Calculations on ZrInAl2 in P4/mmm with r2SCAN yield an E_above_hull of 103 meV atom⁻¹, a cohesive energy E<sub>c</sub> of 4.18 eV/atom, a DOS at the Fermi level of 0.51 per eV per atom, a Sommerfeld parameter γ from the bare DOS at E<sub>F</sub> of 4.84 mJ/(mol K²) and a density of 5.76 g/cm³.
Calculations on tetragonal Cr<sub>3</sub>Pd<sub>12</sub>Cu in P4/mmm, #123 with r2SCAN yield an E_above_hull of 4 meV atom⁻¹, a cohesive energy E<sub>c</sub> of 4.11 eV/atom, a DOS at the Fermi level of 1.35 per eV per atom, a Sommerfeld parameter γ from the bare DOS at E<sub>F</sub> of 50.7 mJ/(mol K²) and a density of 10.64 g/cm³.
Calculations on TaNbAs4 in Cm with r2SCAN yield an E_above_hull of 0.0 meV atom⁻¹, a cohesive energy E<sub>c</sub> of 4.88 eV/atom, a DOS at the Fermi level of 0.07 per eV per atom, a Sommerfeld parameter γ from the bare DOS at E<sub>F</sub> of 0.96 mJ/(mol K²), a density of 8.75 g/cm³ and a heat of formation with spin-orbit effects included of -0.572 eV/atom.
With r2SCAN, we obtain for tetragonal Y<sub>2</sub>RhPd<sub>3</sub>Ga<sub>4</sub> in P-4m2, #115 an E_above_hull of 19 meV atom⁻¹, a cohesive energy E<sub>c</sub> of 4.59 eV/atom, a DOS at the Fermi level of 0.57 per eV per atom, a Sommerfeld parameter γ from the bare DOS at E<sub>F</sub> of 13.3 mJ/(mol K²) and a density of 8.06 g/cm³.
Calculations on Ba3P in R-3m with r2SCAN+rVV10 yield an E_above_hull of 41 meV atom⁻¹, a cohesive energy E<sub>c</sub> of 3.31 eV/atom, a DOS at the Fermi level of 0.18 per eV per atom, a Sommerfeld parameter γ from the bare DOS at E<sub>F</sub> of 1.68 mJ/(mol K²) and a density of 3.41 g/cm³.
Calculations on orthorhombic TiCoCu in Cmcm, #63 with r2SCAN yield an E_above_hull of 164 meV atom⁻¹, a cohesive energy E<sub>c</sub> of 4.54 eV/atom, a DOS at the Fermi level of 0.76 per eV per atom, a Sommerfeld parameter γ from the bare DOS at E<sub>F</sub> of 5.40 mJ/(mol K²) and a density of 7.48 g/cm³.
Calculations on LaMg2InSn in I4mm with r2SCAN yield an E_above_hull of 26 meV atom⁻¹, a cohesive energy E<sub>c</sub> of 3.10 eV/atom, a DOS at the Fermi level of 0.63 per eV per atom, a Sommerfeld parameter γ from the bare DOS at E<sub>F</sub> of 7.40 mJ/(mol K²), a density of 5.25 g/cm³ and a heat of formation with spin-orbit effects included of -0.505 eV/atom.
With r2SCAN, we obtain for monoclinic Zr<sub>4</sub>Co<sub>3</sub>Si in Pm, #6 an E_above_hull of 136 meV atom⁻¹, a cohesive energy E<sub>c</sub> of 5.57 eV/atom, a DOS at the Fermi level of 0.58 per eV per atom, a Sommerfeld parameter γ from the bare DOS at E<sub>F</sub> of 10.96 mJ/(mol K²) and a density of 7.01 g/cm³.
Calculations on Rb2CeNb2O7 in Cmcm with r2SCAN+U yield an E_above_hull of 0.0 meV atom⁻¹, a DOS at the Fermi level of 0.12 per eV per atom, a Sommerfeld parameter γ from the bare DOS at E<sub>F</sub> of 3.4 mJ/(mol K²) and a density of 5.58 g/cm³.
Calculations on rhombohedral BaNiIrZn in R3m, #160 with r2SCAN yield an E_above_hull of 49 meV atom⁻¹, a cohesive energy E<sub>c</sub> of 4.06 eV/atom, a DOS at the Fermi level of 0.60 per eV per atom, a Sommerfeld parameter γ from the bare DOS at E<sub>F</sub> of 5.60 mJ/(mol K²), a density of 8.62 g/cm³ and a heat of formation with spin-orbit effects included of -0.232 eV/atom.
With r2SCAN, we obtain for tetragonal NbCu<sub>3</sub>Zn<sub>2</sub> in P4/mmm, #123 an E_above_hull of 58 meV atom⁻¹, a cohesive energy E<sub>c</sub> of 3.57 eV/atom, a DOS at the Fermi level of 0.41 per eV per atom, a Sommerfeld parameter γ from the bare DOS at E<sub>F</sub> of 5.82 mJ/(mol K²) and a density of 8.66 g/cm³.
With r2SCAN, we obtain for tetragonal VPd<sub>4</sub>Au<sub>3</sub> in I4/mmm, #139 an E_above_hull of 5 meV atom⁻¹, a cohesive energy E<sub>c</sub> of 4.11 eV/atom, a DOS at the Fermi level of 0.45 per eV per atom, a Sommerfeld parameter γ from the bare DOS at E<sub>F</sub> of 8.48 mJ/(mol K²), a density of 14.05 g/cm³ and a heat of formation with spin-orbit effects included of -0.198 eV/atom.
Calculations on Rh2AuZn3 in Cmmm with r2SCAN yield an E_above_hull of 0.0 meV atom⁻¹, a cohesive energy E<sub>c</sub> of 3.56 eV/atom, a DOS at the Fermi level of 0.17 per eV per atom, a Sommerfeld parameter γ from the bare DOS at E<sub>F</sub> of 2.40 mJ/(mol K²), a density of 11.89 g/cm³ and a heat of formation with spin-orbit effects included of -0.440 eV/atom.
Calculations on orthorhombic PdIn<sub>2</sub> in Fddd, #70 with r2SCAN yield an E_above_hull of 42 meV atom⁻¹, a cohesive energy E<sub>c</sub> of 3.41 eV/atom, a DOS at the Fermi level of 0.31 per eV per atom, a Sommerfeld parameter γ from the bare DOS at E<sub>F</sub> of 2.19 mJ/(mol K²) and a density of 9.08 g/cm³.
With r2SCAN+rVV10, we obtain for Sr2PtP in P21/m an E_above_hull of 114 meV atom⁻¹, a cohesive energy E<sub>c</sub> of 4.42 eV/atom, a DOS at the Fermi level of 0.50 per eV per atom, a Sommerfeld parameter γ from the bare DOS at E<sub>F</sub> of 4.76 mJ/(mol K²), a density of 6.41 g/cm³ and a heat of formation with spin-orbit effects included of -1.009 eV/atom.
Calculations on tetragonal VPd<sub>3</sub>Cu<sub>2</sub> in P4/mmm, #123 with r2SCAN yield an E_above_hull of 30 meV atom⁻¹, a cohesive energy E<sub>c</sub> of 4.31 eV/atom, a DOS at the Fermi level of 0.65 per eV per atom, a Sommerfeld parameter γ from the bare DOS at E<sub>F</sub> of 9.24 mJ/(mol K²) and a density of 10.08 g/cm³.